Simulation summary

At the MACE-MPA-0+D3(BJ) (machine-learned potential) level, HfZrTi2O8 (I-4, no. 82) shows a cell volume of 260.0 Å³ and a number of atoms in the cell of 24. At the r2SCANh level, stibiocolumbite (NbSbO4) shows a cell volume of 324.7 Å³, a number of atoms in the cell of 24 and a volume per atom of 13.53 Å³. According to PET-OMat-S (machine-learned potential), Sc3Co4Si4 (Immm) has a cell volume (Z = 2) of 310.3 Å³. According to r²SCAN, CoPtPdCu (F-43m, no. 216) has a cell volume of 213.4 Å³ and a number of atoms in the cell of 16. According to r2SCAN+U, BaLaBiMnO6 (P-1) has a cell volume of 283.6 Å³, a number of formula units Z of 2 and a volume per atom of 14.18 Å³. At the HSE06 level, MoNiAl2 (Fm-3m, no. 225) shows a cell volume (Z = 4) of 213.7 Å³ and a volume per atom of 13.36 Å³. At the BEEF-vdW level, ThCr2Si2-type BaPd2As2 shows a cell volume of 220.4 Å³ and a number of formula units Z of 2. According to r²SCAN, LaAl (Pm-3m) has a cell volume (Z = 1) of 55.40 Å³.